Simulation summary

NiVCl6 in P312 / r2SCAN+U / volume of the unit cell (Z = 1) 194.6 Å³
Sr2CoPd6 in Fm-3m / r2SCAN / volume of the unit cell 685.1 Å³ / number of formula units Z 4